DFT results

Y3Mg2CrS8 (R-3m) / r2SCAN / unit cell volume (hexagonal axes): 975.2 Å³ / number of atoms in the cell: 42